When cubic cadmium fluoride is calculated with DFT (r2SCAN), the unit-cell volume (Z = 4) is 157.8 Å³. When xenotime terbium phosphate is calculated with DFT (r2SCAN), the unit-cell volume is 289.4 Å³, the number of atoms in the cell is 24 and the volume per atom is 12.06 Å³. We ran DFT (r2SCAN) on V$_{15}$OsB$_{16}$ (Pmm2, no. 25) and found that its volume of the unit cell is 288.3 Å³, its number of atoms in the cell is 32 and its volume per atom is 9.010 Å³. We ran DFT (r2SCAN) on Ni$_{34}$PdPt$_4$AuSnGe$_{38}$B (Cm, no. 8) and found that its volume of the conventional unit cell is 2206 Å³, its number of atoms in the cell is 160 and its volume per atom is 13.79 Å³.